Computed values

formula	space group	method	net magnetic moment [μB per atom]
monoclinic Rb$_2$KUCl$_6$	#12	r2SCAN+U	0.30
tetragonal V$_5$MoAl$_2$	#139	r²SCAN	0.00